With r²SCAN+rVV10, we obtain for ordered La₃SbTe₀.₅S₁.₅ (space group #12) an optical absorption per unit volume of a small spherical particle in water between 400 and 700 nm of 14 μm²/μm³ and an optical absorption per unit volume of a small spherical particle in water between 700 and 1350 nm of 17 μm²/μm³.

With r2SCAN, we obtain for LiIrSb (space group P4/nmm) an optical absorption per unit volume of a small spherical particle in water between 400 and 700 nm of 17 μm²/μm³ and an optical absorption per unit volume of a small spherical particle in water between 700 and 1350 nm of 7.6 μm²/μm³.

With r2SCAN, we obtain for Rh₄Co₃ (space group #139) an optical absorption per unit volume of a small spherical particle in water between 400 and 700 nm of 11 μm²/μm³ and an optical absorption per unit volume of a small spherical particle in water between 700 and 1350 nm of 2.8 μm²/μm³.

Calculations on Y3Mg2Zr2 (space group Cmmm) with r2SCAN yield an optical absorption per unit volume of a small spherical particle in water between 400 and 700 nm of 17 μm²/μm³ and an optical absorption per unit volume of a small spherical particle in water between 700 and 1350 nm of 5.2 μm²/μm³.

With r2SCAN, we obtain for Zr₄BTe₄ (space group #12) an optical absorption per unit volume of a small spherical particle in water between 400 and 700 nm of 11 μm²/μm³ and an optical absorption per unit volume of a small spherical particle in water between 700 and 1350 nm of 5.0 μm²/μm³.

Calculations on Rh₄MgCa₂P₃ (space group #115) with r2SCAN yield an optical absorption per unit volume of a small spherical particle in water between 400 and 700 nm of 20 μm²/μm³ and an optical absorption per unit volume of a small spherical particle in water between 700 and 1350 nm of 5.4 μm²/μm³.

Calculations on GaIn₂Au₃ (space group #63) with r2SCAN yield an optical absorption per unit volume of a small spherical particle in water between 400 and 700 nm of 10 μm²/μm³ and an optical absorption per unit volume of a small spherical particle in water between 700 and 1350 nm of 3.1 μm²/μm³.

With r2SCAN, we obtain for BaMn2Al9 (space group P6/mmm) an optical absorption per unit volume of a small spherical particle in water between 400 and 700 nm of 12 μm²/μm³ and an optical absorption per unit volume of a small spherical particle in water between 700 and 1350 nm of 4.7 μm²/μm³.